| Compound | Space group | Case | Functional | Remark | Result | measured |
|---|---|---|---|---|---|---|
| BaSrTiS4 | P21/m, #11 | - | r²SCAN+rVV10 | - | G 13.2 GPa; E-modulus 35.4 GPa; Poisson's ratio ν 0.34; ρ 3.56 g/cm3; bulk modulus 35.4 GPa; A^U 7.5 | - |
| FeMoO4 | P2/c | start: r²SCAN | G₀W₀@r²SCAN | - | splitting between majority- and minority-spin conduction band minima in r²SCAN-based G0W0 0.00 eV; exchange splitting of the valence band maximum from G₀W₀ on top of r²SCAN 0.00 eV | - |
| Y6Co2Ga | Immm, #71 | - | r²SCAN | - | incompressibility 53 GPa | - |
| zirconium monosilicide (ZrSi) | I41/amd, #141 | - | r²SCAN | - | ρ 5.62 g/cm3; formation energy with respect to competing phases 10 meV per atom; cohesive energy per atom 6.15 eV atom⁻¹; electronic density of states at the Fermi level N(E_F) 0.27 per eV per atom | ZrSi (phase not stated): density 5.56 g/cm³ (X-ray) |
| Sc6Ge2BiSe3 | C2/m | - | r²SCAN | - | average Bader volume per Sc atom 11.7 Å³; average Bader volume per Ge atom 31.5 Å³; average Bader volume per Bi atom 36.4 Å³; average Bader volume per Se atom 31.0 Å³ | - |
| BaRhAsF | P4/nmm, #129 | - | r²SCAN | - | real part of the dielectric function at 633 nm 11; imaginary permittivity ε″ at 633 nm 5.6 | - |
| Sc2ZrNi4Ge4 | Immm, #71 | - | r²SCAN | - | absolute value of the nuclear quadrupole coupling constant of zirconium 2.31 MHz; highest ν_NQR(Zr) 0.652 MHz; nickel electric field gradient (V_zz) -2.33 ×10²¹ V/m²; Ni quadrupolar asymmetry parameter η_Q 0.50; absolute value of the nuclear quadrupole coupling constant of nickel 9.12 MHz; highest ν_NQR(Ni) 4.74 MHz | - |
| MgH4C4O6 | C2/c, #15 | - | r²SCAN | - | first-order pressure coefficient of the electronic gap -18.6 meV/GPa; theoretical derivative of the band gap with respect to ln V 0.77 eV; theoretical a_V (lowest direct gap) 0.39 eV; bulk modulus 41.2 GPa | - |
| elemental sulfur (S) | I4/mmm, #139 | under 1 GPa | optPBE-vdW | - | frequency of the lowest Γ-point optical mode (negative values denote imaginary frequencies) 187.4 cm⁻¹ | - |
| SrTm2S4 | Pnma, #62 | - | r²SCAN | - | G 38.0 GPa; E-modulus 96.4 GPa; Poisson's ratio ν 0.27; ρ 5.53 g/cm3; bulk modulus 68.4 GPa; A^U 0.16 | density 5.58 g/cm³ (CaFe2O4 type, X-ray density) |
| Mn2Fe4Al3In3 | I4/mmm, #139 | - | TM | doubtful: it includes the strain energy of another functional's geometry | formation energy 0.04 eV atom⁻¹ | - |
| germanous oxide (GeO) | Pca21, #29 | - | r²SCAN+rVV10 and r²SCAN | - | average LO phonon energy 67 meV | - |
| Cu2HfS3 | P21/m, #11 | holes in the valence band | r²SCAN+SOC | The undoped crystal's own electrons and holes change the coefficient by 10 μV/K or more up to 10¹⁸ per cm³ at 600 K and up to 10¹⁹ at 900 K, and the second set's often at heavier doping and lower temperature too. Those values hang on the gap, and on giving electrons and holes the same relaxation time. r2SCAN usually makes a gap too narrow | thermopower S with 1e+18 carriers/cm³ at 300 K 476 μV K⁻¹; thermopower S with 1e+19 carriers/cm³ at 300 K 282 μV K⁻¹; thermopower S with 1e+20 carriers/cm³ at 300 K 117 μV K⁻¹; thermopower S with 1e+21 carriers/cm³ at 300 K 58 μV K⁻¹ | - |
| thallium tetrafluoroberyllate (Tl2BeF4) | Pnma, #62 | - | r²SCAN | - | G 9.2 GPa; E-modulus 25.3 GPa; Poisson's ratio ν 0.37; ρ 7.16 g/cm3; bulk modulus 30.8 GPa; A^U 0.88 | - |
| Ba3Fe3Se7 | P63mc, #186 | - | r²SCAN+rVV10 | - | first-order pressure coefficient of the electronic gap -31.0 meV/GPa; theoretical derivative of the band gap with respect to ln V 0.92 eV; theoretical a_V (lowest direct gap) 0.61 eV; volume scaling exponent of the magnetic moment 0.11; bulk modulus 29.8 GPa | - |
| Ag3InHfO5 | C2/m, #12 | - | r²SCAN | - | volume per atom 14.9 Å³ per atom | - |